With PBEsol+DMFT, we obtain for anhydrous copper nitroprusside (FeCuC5N6O) (+1.6% biaxial strain in the (110) plane) a largest lasting magnetic moment of any d shell in the paramagnetic regime of 0.756 μ_B and an instantaneous d-shell moment (maximum over sites) of 1.524 μ_B.

With PBEsol+DMFT, we obtain for MoBr6 (space group R-3) (at 8 GPa) a largest lasting magnetic moment of any d shell in the paramagnetic regime of 0.095 μ_B, an instantaneous d-shell moment (maximum over sites) of 1.779 μ_B and a m*/m_band of 1.083.

Calculations on LaPd2Ga (space group P6_3/mmc) with PBEsol+DMFT yield a largest lasting magnetic moment of any d shell in the paramagnetic regime of 0.012 μ_B, an instantaneous d-shell moment (maximum over sites) of 0.738 μ_B and a m*/m_band of 1.009.

Calculations on NdNiAl2 (space group Cmcm) (-1% uniaxial strain along [001]) with PBEsol+DMFT yield a largest lasting magnetic moment of any d shell in the paramagnetic regime of 0.032 μ_B, an instantaneous d-shell moment (maximum over sites) of 0.979 μ_B and a m*/m_band of 1.041.